{"compound": "lanthanum diarsenide (LaAs2)", "space_group": "P21/c, monoclinic", "system": "point defect N_{As}, 4e (0.46, 0.15, 0.67), under optimal growth conditions for forming this defect", "method": "r²SCAN+rVV10 with HSE06 band edges", "formation energy with Fermi level in mid gap [eV]": 2.54}
{"compound": "Cu2AlBSe4", "space_group": "I-4, tetragonal", "system": "point defect Mg_{Cu}, 2c position, (x, y, z) = (0, 0.5, 0.25), growth chemical potentials minimizing the defect's E_form", "method": "r²SCAN with HSE06 band edges", "formation energy with Fermi level in mid gap [eV]": 1.54}
{"compound": "rutile SnO2", "space_group": "P42/mnm", "system": "Ge on Sn's site, in the growth that favours it most", "method": "r²SCAN with HSE06 band edges", "formation energy with Fermi level in mid gap [eV]": 0.42}
{"compound": "Ba8In8O19", "space_group": "Cm, monoclinic", "system": "point defect V_{In}, at (0.75, 0, 0.33) on Wyckoff site 2a, growth optimized to form this defect", "method": "r²SCAN with HSE06 band edges", "remark": "further charges may be stable", "formation energy with Fermi level in mid gap [eV]": 4.00}
{"compound": "stibnite-type bismuth sulfide", "system": "point defect S_{i}, growth conditions most conducive to defect formation", "method": "r²SCAN+rVV10 with HSE06 band edges", "formation energy with Fermi level in mid gap [eV]": 0.99}
{"compound": "InAl3Sb4", "space_group": "P-43m, cubic", "system": "point defect Si_{Al}, growth conditions most conducive to defect formation", "method": "r²SCAN+rVV10 with HSE06 band edges", "remark": "further charges may be stable", "formation energy with Fermi level in mid gap [eV]": 0.89}
{"compound": "palmierite-type strontium phosphate", "system": "point defect S_{O}, 6c position, (x, y, z) = (0, 0, 0.33), growth chemical potentials minimizing the defect's E_form", "method": "r²SCAN with HSE06 band edges", "formation energy with Fermi level in mid gap [eV]": 1.30}
{"compound": "AgBiS2", "space_group": "R-3m", "system": "Bi vacancy, in the growth that favours it most", "method": "r²SCAN with HSE06 band edges", "formation energy with Fermi level in mid gap [eV]": 0.23}
{"compound": "Cd4Te2SeS", "space_group": "I-42m, tetragonal", "system": "point defect V_{S}, growth conditions most conducive to defect formation", "method": "r²SCAN+rVV10 with HSE06 band edges", "remark": "further charges may be stable", "formation energy with Fermi level in mid gap [eV]": 1.06}
{"compound": "orthorhombic barium metasilicate", "system": "point defect F_{O}, at (0.24, 0.61, 0.83) on Wyckoff site 4a, growth optimized to form this defect", "method": "r²SCAN with HSE06 band edges", "formation energy with Fermi level in mid gap [eV]": 0.19}
{"compound": "Bi3TaO7", "space_group": "P-1, triclinic", "system": "point defect V_{O}, most favourable growth environment for this defect, position 2i, (x, y, z) = (0.47, 0.38, 0.69)", "method": "r²SCAN with HSE06 band edges", "formation energy with Fermi level in mid gap [eV]": 0.63}
{"compound": "Ba2CaWO6", "space_group": "I4/m", "system": "interstitial H, in the growth that favours it most", "method": "r²SCAN with HSE06 band edges", "remark": "further charges may be stable", "formation energy with Fermi level in mid gap [eV]": 0.38}
{"compound": "GeSe2", "space_group": "Fdd2", "system": "Ge vacancy, site 8a at 0 0 0, in the growth that favours it most", "method": "r²SCAN+rVV10 with HSE06 band edges", "remark": "further charges may be stable; From another starting structure this defect rearranged the whole cell, so a lower form exists, its energies are upper limits, and its levels may be wrong", "formation energy with Fermi level in mid gap [eV]": 1.37}
{"compound": "SrB2O4", "space_group": "Pbcn", "system": "O vacancy, site 8d at 0.09 0.24 0.59, in the growth that favours it most", "method": "r²SCAN with HSE06 band edges", "formation energy with Fermi level in mid gap [eV]": 1.98}
{"compound": "HfSnSi2O7", "space_group": "C2, monoclinic", "system": "point defect In_{Sn}, growth conditions most conducive to defect formation", "method": "r²SCAN with HSE06 band edges", "formation energy with Fermi level in mid gap [eV]": 0.37}
{"compound": "Si2(CN2)N2", "space_group": "Aea2", "system": "P on Si's site, in equilibrium with the phases into which the crystal would decompose", "method": "r²SCAN with HSE06 band edges", "formation energy with Fermi level in mid gap [eV]": 0.93}
{"compound": "MgCd4S5", "space_group": "R3m, rhombohedral", "system": "point defect S_{i}, growth conditions most conducive to defect formation", "method": "r²SCAN+rVV10 with HSE06 band edges", "formation energy with Fermi level in mid gap [eV]": 1.23}
{"compound": "calcium selenogallate (CaGa2Se4)", "space_group": "Fddd, orthorhombic", "system": "point defect Mg_{Ga}, Wyck. 32h, x/a = 0.08, y/b = 0.3, z/c = 0.25, allowed chemical potentials that minimize the defect's E_f", "method": "r²SCAN with HSE06 band edges", "remark": "further charges may be stable", "formation energy with Fermi level in mid gap [eV]": 0.26}
{"compound": "Cu2ZnGeTe4", "space_group": "I-4", "system": "Zn on Cu's site, site 2a at 0 0 0, in the growth that favours it most", "method": "r²SCAN+rVV10 with HSE06 band edges", "remark": "further charges may be stable", "formation energy with Fermi level in mid gap [eV]": 0.41}
{"compound": "double perovskite Ba2CaTeO6", "system": "point defect F_{O}, growth conditions most conducive to defect formation", "method": "r²SCAN with HSE06 band edges", "formation energy with Fermi level in mid gap [eV]": 0.95}
{"compound": "SnGeS3", "space_group": "P21/c, monoclinic", "system": "point defect Sb_{Sn}, growth conditions most conducive to defect formation", "method": "r²SCAN+rVV10 with HSE06 band edges", "remark": "further charges may be stable", "formation energy with Fermi level in mid gap [eV]": 0.53}
{"compound": "cubic dicalcium germanide", "system": "point defect N_{Ge}, growth conditions most conducive to defect formation", "method": "r²SCAN with HSE06 band edges", "formation energy with Fermi level in mid gap [eV]": 1.87}
{"compound": "SrCa3Te4", "space_group": "Cmmm, orthorhombic", "system": "point defect Li_{Ca}, defect at 4f (0.25, 0.25, 0.5), synthesis conditions under which it forms most readily", "method": "r²SCAN+rVV10 with HSE06 band edges", "remark": "further charges may be stable", "formation energy with Fermi level in mid gap [eV]": 0.05}
{"compound": "Mg2ZnO3", "space_group": "P-3m1, trigonal", "system": "point defect Zn_{Mg}, growth conditions most conducive to defect formation", "method": "r²SCAN with HSE06 band edges", "formation energy with Fermi level in mid gap [eV]": 0.28}
{"compound": "Mg2HgS3", "space_group": "Fdd2", "system": "Li on Mg's site, site 16b at 0.0 0.17 0.5, in the growth that favours it most", "method": "r²SCAN with HSE06 band edges", "formation energy with Fermi level in mid gap [eV]": 0.37}
{"compound": "Bi2Te2O5(TeO3)2", "space_group": "P21/c, monoclinic", "system": "point defect Pb_{Bi}, 4e (0.35, 0.61, 0.92), under optimal growth conditions for forming this defect", "method": "r²SCAN with HSE06 band edges", "remark": "further charges may be stable", "formation energy with Fermi level in mid gap [eV]": 0.05}
{"compound": "ZnSiAsP", "space_group": "I212121, orthorhombic", "system": "point defect Al_{Zn}, growth conditions most conducive to defect formation", "method": "r²SCAN with HSE06 band edges", "formation energy with Fermi level in mid gap [eV]": 0.32}
{"compound": "Ga4Sb3As", "space_group": "I-42m", "system": "interstitial H, in the growth that favours it most", "method": "r²SCAN+rVV10 with HSE06 band edges", "formation energy with Fermi level in mid gap [eV]": 2.04}
{"compound": "SrMg3TiN4", "space_group": "I41/a, tetragonal", "system": "point defect Li_{Sr}, growth conditions most conducive to defect formation", "method": "r²SCAN with HSE06 band edges", "remark": "further charges may be stable", "formation energy with Fermi level in mid gap [eV]": 1.29}
{"compound": "bismuth disulfide (BiS2)", "space_group": "C2/m, monoclinic", "system": "point defect As_{S}, most favourable growth environment for this defect, position 4i, (x, y, z) = (0.42, 0, 0.47)", "method": "r²SCAN+rVV10 with HSE06 band edges", "formation energy with Fermi level in mid gap [eV]": 1.06}
{"compound": "CaGe(BO3)2", "space_group": "R-3, rhombohedral", "system": "point defect Ge_{B}, growth conditions most conducive to defect formation", "method": "r²SCAN with HSE06 band edges", "formation energy with Fermi level in mid gap [eV]": 1.11}
{"compound": "Zn3P2S8", "space_group": "P-4n2, tetragonal", "system": "point defect Al_{Zn}, Wyck. 4h, x/a = 0, y/b = 0.5, z/c = 0.02, allowed chemical potentials that minimize the defect's E_f", "method": "r²SCAN with HSE06 band edges", "formation energy with Fermi level in mid gap [eV]": 1.13}